At the r2SCAN level, Pd6Cu2Ag (space group Fmmm) shows a unit cell volume of 520.6 Å³, a number of atoms in the cell of 36 and a volume per atom of 14.46 Å³.
According to PET-OMAD-S+D3(BJ) (machine-learned potential), tungsten disulfide (space group P63/mmc) has a volume of the conventional unit cell (Z = 2) of 99.16 Å³.
According to PET-OMat-S (machine-learned potential), Pt3Pd2 (space group C2/m) has a volume of the unit cell of 154.3 Å³, a number of formula units Z of 2 and a volume per atom of 15.43 Å³.
At the PET-OMATPES (a learned potential that was trained on r2SCAN), at its own relaxed structure and not DFT's level, cerium monosulfide (space group Fm-3m) shows a cell volume (Z = 4) of 195.3 Å³.
According to HSE06+D3, Pb23SnO24 (space group Amm2) has a volume of the conventional unit cell (96 atoms) of 1823 Å³ and a volume per atom of 18.99 Å³.
At the r2SCAN level, Hf2ZrIn3 (space group Cmmm) shows a volume of the unit cell of 258.5 Å³ and a number of atoms in the cell of 12.
According to r2SCAN, Li4Ta4O9 (space group P-31m) has a conventional cell volume (68 atoms) of 679.3 Å³ and a volume per atom of 9.990 Å³.
At the r2SCAN+rVV10 level, Cs2HgSiTe4 (space group P2/c) shows a unit cell volume of 651.7 Å³ and a number of atoms in the cell of 16.
At the RPBE level, cubic perovskite thallium manganese chloride (space group Pm-3m) shows a volume of the conventional unit cell (5 atoms) of 137.8 Å³.
At the PET-OMat-S (machine-learned potential) level, InGa6As5Sb2 (space group Imm2) shows a volume of the conventional unit cell (Z = 2) of 737.4 Å³.
According to r2SCAN+rVV10, silver gallium telluride (space group P-4m2) has a unit cell volume of 120.7 Å³, a number of formula units Z of 1 and a volume per atom of 30.17 Å³.
According to PET-OMat-S (machine-learned potential), Cd2HgTe3 (space group I-4m2) has a unit cell volume of 438.9 Å³, a number of atoms in the cell of 12 and a volume per atom of 36.58 Å³.
According to PBE, CrAs (space group Pnma) has a volume of the unit cell of 127.4 Å³ and a number of atoms in the cell of 8.
At the r2SCAN level, V4GaGe (space group P4/mmm) shows a unit cell volume (6 atoms) of 81.47 Å³.
At the r2SCAN level, HfScN2 (space group P4/mmm) shows a unit cell volume (4 atoms) of 45.66 Å³.
At the HSE06+D3 level, Li2H6SO3 (space group Amm2) shows a volume of the conventional unit cell (24 atoms) of 214.7 Å³.